Computed values

Calculations on MnAuIn (space group I4mm) with PET-OMat-S (machine-learned potential) yield a unit cell volume of 110.7 Å³, a number of atoms in the cell of 6 and a volume per atom of 18.45 Å³.
With DFT (LDA), we obtain for cubic Ag<sub>3</sub>YB (space group Pm-3m) a unit cell volume of 83.85 Å³ and a number of formula units Z of 1.
Calculations on rhombohedral Cd<sub>7</sub>SeTe<sub>6</sub> (space group R3m) with DFT-PBEsol yield a unit cell volume (hexagonal axes) of 1398 Å³, a number of atoms in the cell of 42 and a volume per atom of 33.28 Å³.
With DFT-PBE, we obtain for orthorhombic Bi<sub>2</sub>MgSrCs<sub>2</sub> (space group Pccm) a unit cell volume of 545.3 Å³, a number of atoms in the cell of 12 and a volume per atom of 45.44 Å³.
Calculations on trigonal RuMnCsCl<sub>6</sub> (space group P312) with r²SCAN+U+rVV10 yield a unit cell volume of 270.7 Å³ and a number of atoms in the cell of 9.
With r²SCANh, we obtain for rhombohedral WTa<sub>14</sub>PdAg<sub>16</sub>O<sub>48</sub> (space group R-3) a unit cell volume (hexagonal axes) of 2870 Å³ and a number of formula units Z of 3.
Calculations on tetragonal Ga<sub>2</sub>Sc<sub>4</sub>O (space group I4/mmm) with r²SCAN+D3(BJ)-ATM yield a unit cell volume of 255.7 Å³ and a number of atoms in the cell of 14.
Calculations on orthorhombic Rh<sub>5</sub>Ni (space group Pmmm) with DFT-r2SCAN yield a unit cell volume (6 atoms) of 79.86 Å³ and a volume per atom of 13.31 Å³.
Calculations on monoclinic In<sub>2</sub>Na<sub>2</sub>GeS<sub>6</sub> (space group Cc) with revTPSS yield a unit cell volume of 1149 Å³, a number of formula units Z of 4 and a volume per atom of 26.12 Å³.
With MACE-MPA-0+D3(BJ) (machine-learned potential), we obtain for ScIn2AlO6 (space group P-6m2) a unit cell volume of 120.5 Å³ and a number of atoms in the cell of 10.
Calculations on Ca3NbO4 (space group P2/c) with SevenNet-l3i5 (machine-learned potential) yield a unit cell volume (Z = 2) of 210.3 Å³.
Calculations on trigonal MoVSi<sub>4</sub>C<sub>6</sub> (space group P3m1) with HISS yield a unit cell volume (12 atoms) of 128.6 Å³.
Calculations on InGa2Al2P5 (space group Imm2) with SevenNet-l3i5 (machine-learned potential) yield a unit cell volume (20 atoms) of 436.2 Å³.
With DFT-r2SCAN, we obtain for tetragonal SnCo<sub>4</sub>Ti<sub>3</sub> (space group P4/mmm) a unit cell volume of 109.5 Å³ and a number of formula units Z of 1.
With DFT-r2SCAN, we obtain for Ta2Fe3Co (space group P63/mmc) a unit cell volume of 160.1 Å³ and a number of formula units Z of 2.
Calculations on FeRh6Pd (space group Pmm2) with DFT-PBEsol (remark: not the ground state) yield a unit cell volume of 107.9 Å³, a number of atoms in the cell of 8 and a volume per atom of 13.49 Å³.